DFT results

Crystal, Symmetry, Theory, Result
Nb2Pd9Ga, "P4/mmm, #123", r2SCAN, plasma frequency 2.85 eV; rms Fermi velocity 2.43 ×10⁵ m/s; resistivity times mean free path 17.3 ×10⁻¹⁶ Ω m²; lowest plasma frequency 2.43 eV; highest plasma frequency 3.04 eV; resistivity times mean free path along best axis 15.0 ×10⁻¹⁶ Ω m²
CrTiN2, "R-3m, #166", r2SCAN, plasma frequency 4.50 eV; rms Fermi velocity 5.27 ×10⁵ m/s; resistivity times mean free path 13.9 ×10⁻¹⁶ Ω m²; lowest plasma frequency 3.73 eV; highest plasma frequency 4.85 eV; resistivity times mean free path along best axis 12.3 ×10⁻¹⁶ Ω m²
CrSnSe2, "R-3m, #166", r2SCAN, plasma frequency 4.08 eV; rms Fermi velocity 6.61 ×10⁵ m/s; resistivity times mean free path 23.8 ×10⁻¹⁶ Ω m²; lowest plasma frequency 1.30 eV; highest plasma frequency 4.91 eV; resistivity times mean free path along best axis 16.4 ×10⁻¹⁶ Ω m²
InHfSe2, "R3m, #160", r2SCAN+rVV10, plasma frequency 3.61 eV; rms Fermi velocity 5.46 ×10⁵ m/s; resistivity times mean free path 21.9 ×10⁻¹⁶ Ω m²; lowest plasma frequency 1.79 eV; highest plasma frequency 4.23 eV; resistivity times mean free path along best axis 16.1 ×10⁻¹⁶ Ω m²
TaW3, R-3m, r2SCAN, plasma frequency 6.33 eV; rms Fermi velocity 8.46 ×10⁵ m/s; resistivity times mean free path 11.6 ×10⁻¹⁶ Ω m²; lowest plasma frequency 6.17 eV; highest plasma frequency 6.63 eV; resistivity times mean free path along best axis 10.3 ×10⁻¹⁶ Ω m²
Sc11Zn4Al9, "Cmmm, #65", r2SCAN, plasma frequency 2.45 eV; rms Fermi velocity 2.97 ×10⁵ m/s; resistivity times mean free path 27.9 ×10⁻¹⁶ Ω m²; lowest plasma frequency 1.55 eV; highest plasma frequency 3.48 eV; resistivity times mean free path along best axis 16.1 ×10⁻¹⁶ Ω m²
Ti4Fe, "I4/mmm, #139", r2SCAN, plasma frequency 3.34 eV; rms Fermi velocity 2.75 ×10⁵ m/s; resistivity times mean free path 13.0 ×10⁻¹⁶ Ω m²; lowest plasma frequency 2.22 eV; highest plasma frequency 3.78 eV; resistivity times mean free path along best axis 9.97 ×10⁻¹⁶ Ω m²
NpNiAsN, "P4/nmm, #129", r2SCAN, plasma frequency 2.60 eV; rms Fermi velocity 2.50 ×10⁵ m/s; resistivity times mean free path 20.5 ×10⁻¹⁶ Ω m²; lowest plasma frequency 0.56 eV; highest plasma frequency 3.16 eV; resistivity times mean free path along best axis 14.0 ×10⁻¹⁶ Ω m²
Zr2TiIr3, "Imma, #74", r2SCAN, plasma frequency 3.34 eV; rms Fermi velocity 4.12 ×10⁵ m/s; resistivity times mean free path 22.1 ×10⁻¹⁶ Ω m²; lowest plasma frequency 3.26 eV; highest plasma frequency 3.45 eV; resistivity times mean free path along best axis 19.8 ×10⁻¹⁶ Ω m²
Sr2MgPt4Sb3, P-4m2, r2SCAN, plasma frequency 4.21 eV; rms Fermi velocity 6.19 ×10⁵ m/s; resistivity times mean free path 18.3 ×10⁻¹⁶ Ω m²; lowest plasma frequency 3.90 eV; highest plasma frequency 4.36 eV; resistivity times mean free path along best axis 16.0 ×10⁻¹⁶ Ω m²
Ca2Rh4Ga3Sn, P-4m2, r2SCAN, plasma frequency 3.97 eV; rms Fermi velocity 4.96 ×10⁵ m/s; resistivity times mean free path 16.7 ×10⁻¹⁶ Ω m²; lowest plasma frequency 3.13 eV; highest plasma frequency 4.33 eV; resistivity times mean free path along best axis 14.2 ×10⁻¹⁶ Ω m²
YFe5, F-43m, r2SCAN, plasma frequency 3.30 eV; rms Fermi velocity 2.11 ×10⁵ m/s; resistivity times mean free path 14.6 ×10⁻¹⁶ Ω m²; spin polarisation of current 40 %
Mg2IrPd, "P4/mmm, #123", r2SCAN, plasma frequency 5.93 eV; rms Fermi velocity 8.62 ×10⁵ m/s; resistivity times mean free path 12.9 ×10⁻¹⁶ Ω m²; lowest plasma frequency 5.67 eV; highest plasma frequency 6.05 eV; resistivity times mean free path along best axis 12.2 ×10⁻¹⁶ Ω m²
TaNb2Tc3, "P4/mmm, #123", r2SCAN, plasma frequency 5.52 eV; rms Fermi velocity 8.55 ×10⁵ m/s; resistivity times mean free path 14.1 ×10⁻¹⁶ Ω m²; lowest plasma frequency 5.37 eV; highest plasma frequency 5.60 eV; resistivity times mean free path along best axis 13.9 ×10⁻¹⁶ Ω m²
Ca5Cu2Ag, I4/mcm, r2SCAN, plasma frequency 3.17 eV; rms Fermi velocity 4.36 ×10⁵ m/s; resistivity times mean free path 22.7 ×10⁻¹⁶ Ω m²; lowest plasma frequency 2.99 eV; highest plasma frequency 3.26 eV; resistivity times mean free path along best axis 21.4 ×10⁻¹⁶ Ω m²
Hf2ZrPd4As4, "Pm, #6", r2SCAN, plasma frequency 0.98 eV; rms Fermi velocity 2.81 ×10⁵ m/s; resistivity times mean free path 154 ×10⁻¹⁶ Ω m²; lowest plasma frequency 0.72 eV; highest plasma frequency 1.12 eV; resistivity times mean free path along best axis 104 ×10⁻¹⁶ Ω m²
CaLaAuGe, F-43m, r2SCAN, plasma frequency 1.39 eV; rms Fermi velocity 4.50 ×10⁵ m/s; resistivity times mean free path 129 ×10⁻¹⁶ Ω m²
Hf3Zr2Sn2, "C2/m, #12", r2SCAN, plasma frequency 2.38 eV; rms Fermi velocity 2.62 ×10⁵ m/s; resistivity times mean free path 24.4 ×10⁻¹⁶ Ω m²; lowest plasma frequency 2.13 eV; highest plasma frequency 2.67 eV; resistivity times mean free path along best axis 19.7 ×10⁻¹⁶ Ω m²
BaMg9In2, "I41/amd, #141", r2SCAN, plasma frequency 2.98 eV; rms Fermi velocity 4.16 ×10⁵ m/s; resistivity times mean free path 25.5 ×10⁻¹⁶ Ω m²; lowest plasma frequency 2.58 eV; highest plasma frequency 3.64 eV; resistivity times mean free path along best axis 18.5 ×10⁻¹⁶ Ω m²
Ba2InGa2Sb4, "C2/m, #12", r2SCAN+rVV10, plasma frequency 2.86 eV; rms Fermi velocity 7.20 ×10⁵ m/s; resistivity times mean free path 44.8 ×10⁻¹⁶ Ω m²; lowest plasma frequency 2.00 eV; highest plasma frequency 3.53 eV; resistivity times mean free path along best axis 30.0 ×10⁻¹⁶ Ω m²
Nb3VMo4, Pmmm, r2SCAN, plasma frequency 7.47 eV; rms Fermi velocity 7.70 ×10⁵ m/s; resistivity times mean free path 7.16 ×10⁻¹⁶ Ω m²; lowest plasma frequency 6.58 eV; highest plasma frequency 8.11 eV; resistivity times mean free path along best axis 6.13 ×10⁻¹⁶ Ω m²
ZrTiNb, "Pm, #6", r2SCAN, plasma frequency 2.97 eV; rms Fermi velocity 2.38 ×10⁵ m/s; resistivity times mean free path 14.5 ×10⁻¹⁶ Ω m²; lowest plasma frequency 2.08 eV; highest plasma frequency 3.68 eV; resistivity times mean free path along best axis 9.93 ×10⁻¹⁶ Ω m²
Nb4InC2O, P-6m2, r2SCAN, plasma frequency 4.64 eV; rms Fermi velocity 5.72 ×10⁵ m/s; resistivity times mean free path 13.6 ×10⁻¹⁶ Ω m²; lowest plasma frequency 2.09 eV; highest plasma frequency 5.49 eV; resistivity times mean free path along best axis 9.91 ×10⁻¹⁶ Ω m²
Zr4NbNi4P4, "I4/m, #87", r2SCAN, plasma frequency 2.72 eV; rms Fermi velocity 2.44 ×10⁵ m/s; resistivity times mean free path 17.8 ×10⁻¹⁶ Ω m²; lowest plasma frequency 2.48 eV; highest plasma frequency 3.13 eV; resistivity times mean free path along best axis 14.6 ×10⁻¹⁶ Ω m²